Calculated properties

According to PBEsol, Cl6 Cs1 V1 (R3̄, No. 148) has an isotropic shear modulus μ (Hill approximation) of 4.78 GPa, an E_VRH of 12.47 GPa, an elastic stiffness c11 of 17.52 GPa, an elastic stiffness c12 of 7.18 GPa and an elastic stiffness c13 of 5.26 GPa.
At the r2SCAN+U+rVV10 level, B2 Fe1 O6 Sn2 (C2/m, No. 12) (at 300 kelvin) shows a κ_ph of 2.5 W m⁻¹ K⁻¹, a κ_L (isotopically pure) of 2.5 W m⁻¹ K⁻¹, a κ_L at 100 nm grain size of 2.0 W m⁻¹ K⁻¹, a lattice thermal diffusivity (D_lat) of 1.1 mm²/s, a volumetric heat capacity at constant volume of 2.23 MJ/(m³ K) and a heat-capacity-weighted anharmonic linewidth (% of frequency) of 3.5.